Computed values

compound	functional	remark	ion-clamped dielectric constant	ε(0)
amorphous 66.7La$_2$O$_3$–21.7ZrO$_2$–11.7HfO$_2$ (mol%)	r²SCAN+rVV10	a learned potential made the glass	4.38	27.3
amorphous Al63Si32B5 oxynitride with 33% N	r²SCAN+rVV10	a learned potential made the glass	3.14	8.34
amorphous Hf$_{0.56}$Si$_{0.27}$Al$_{0.17}$O$_{1.748}$N$_{0.112}$	r²SCAN+rVV10	a learned potential made the glass	3.67	13.0
amorphous La88Si12 oxynitride with 18% N	r²SCAN+rVV10	a learned potential made the glass	4.61	26.7
amorphous 26.7Al$_2$O$_3$–34.2HfO$_2$–28.8SrO–10.3Y$_2$O$_3$ (mol%)	r²SCAN+rVV10	a learned potential made the glass	3.39	13.7
amorphous 63.9SiO$_2$–21.1Y$_2$O$_3$–15Al$_2$O$_3$ (mol%)	r²SCAN+rVV10	a learned potential made the glass	2.86	9.71
amorphous Ge$_{32}$Se$_{43}$S$_{25}$	r²SCAN+rVV10	a learned potential made the glass	5.43	7.56
amorphous 31.5Al$_2$O$_3$–60.1SiO$_2$–8.4P$_2$O$_5$ (mol%)	r²SCAN+rVV10	a learned potential made the glass	2.35	5.32